First-principles data

ZrPt in Cmcm; r²SCAN; cell volume V: 153.1 Å³; number of atoms in the cell: 8
CsMn2V2O7Cl in Pma2; r2SCAN+U; unit cell volume (26 atoms): 439.7 Å³
NbIr2 in C2/m; r²SCAN; unit cell volume (Z = 4): 184.0 Å³
Ga2Se2Te in I41md; PET-OMAD-S (machine-learned potential); conventional cell volume (Z = 4): 563.1 Å³
Pd5Au7 in Immm; r²SCAN; unit cell volume: 393.1 Å³; number of atoms in the cell: 24; volume per atom: 16.38 Å³
barium metatitanate in P63/mmc; GGA-PBE; volume of the conventional unit cell (10 atoms): 149.5 Å³
GaAlSb2 in Cm; r²SCAN; unit cell volume (8 atoms): 187.5 Å³
lanthanum lutetium oxide in Pnma; GGA-PBE; unit-cell volume: 293.9 Å³; number of formula units Z: 4; volume per atom: 14.69 Å³